Computed values

r²SCAN+rVV10 gives a C14H10Li2O6(10-2) slab in P21/c (H-terminated, with H and 2 C beneath) a shift of the outer H atoms toward the vacuum, relative to the slab midplane of 0.09 Å.
DFT-r2SCAN predicts that a MoZn7(100) slab in Fm-3m (terminated by a half-occupied layer of Zn, with MoZn3 beneath) has a shift of the outer Zn atoms toward the vacuum, relative to the slab midplane of -0.33 Å.
DFT-r2SCAN gives a Mo2Si(101) slab in I4/mcm (Mo-terminated, with Si beneath) a shift of the outer Mo atoms toward the vacuum, relative to the slab midplane of -0.28 Å.
r²SCAN+U gives a MgNi2O3(010) slab in Immm (MgNi2O3-terminated, with MgNi2O3 beneath) a shift of the outer O atoms toward the vacuum, relative to the slab midplane of 0.00 Å, a shift of the outer Ni atoms toward the vacuum, relative to the slab midplane of -0.03 Å and a shift of the outer Mg atoms toward the vacuum, relative to the slab midplane of -0.06 Å.
r²SCAN+rVV10 predicts that an Ag2HgSiTe2Se2(100) slab in C2 (Ag-terminated, with Te beneath) has a shift of the outer Ag atoms toward the vacuum, relative to the slab midplane of -1.31 Å.
r²SCAN+rVV10 gives an In3AsSe2S(110) slab in Pmn21 (S-terminated, with InSe beneath) a shift of the outer S atoms toward the vacuum, relative to the slab midplane of -0.03 Å.
DFT-r2SCAN predicts that a Sn2OF5(100) slab in C2/m (F-terminated, with F and F beneath) has a shift of the outer F atoms toward the vacuum, relative to the slab midplane of 0.00 Å.
DFT-r2SCAN predicts that a GdCu2O4(110) slab in C2/c (terminated by a half-occupied layer of Cu, with GdO beneath) has a shift of the outer Cu atoms toward the vacuum, relative to the slab midplane of -0.28 Å.
DFT-r2SCAN gives a Sc4RuPt3(001) slab in P4/mmm (terminated by a half-occupied layer of Pt, with Sc, Pt, Sc and Ru beneath) a shift of the outer Pt atoms toward the vacuum, relative to the slab midplane of -0.25 Å.
r²SCAN+U predicts that a BiCoSeO6(10-10) slab in P-31c (terminated by a half-occupied layer of Bi2O4, with CoSe beneath) has a shift of the outer Bi atoms toward the vacuum, relative to the slab midplane of -0.16 Å.
r²SCAN+rVV10 gives a LiSrSb(101) slab in Pnma (Li-terminated, with Sb beneath) a shift of the outer Li atoms toward the vacuum, relative to the slab midplane of -0.09 Å.
DFT-r2SCAN gives a CdGa4As4Se(11-20) slab in R3m (CdGa4As4Se-terminated, with CdGa4As4Se beneath) a shift of the outer Cd atoms toward the vacuum, relative to the slab midplane of -0.20 Å, a shift of the outer As atoms toward the vacuum, relative to the slab midplane of 0.18 Å and a shift of the outer Se atoms toward the vacuum, relative to the slab midplane of 0.47 Å.